formula, space group, functional, result
ZrGeO4, I41/a, SevenNet-0 (machine-learned potential), unit cell volume 260.3 Å³; number of atoms in the cell 24
TiPd2Cu, "I4/mmm, no. 139", HISS+SOC, cell volume V (Z = 2) 112.1 Å³
osmium(IV) sulfide (OsS2), "P4_2/mnm, no. 136", optB88-vdW, unit cell volume 107.0 Å³; number of atoms in the cell 6
Lu2Y2ScGe3, "R-3m, no. 166", r2SCAN meta-GGA, "unit cell volume (hexagonal axes, 144 atoms) 3344 Å³; volume per atom 23.22 Å³"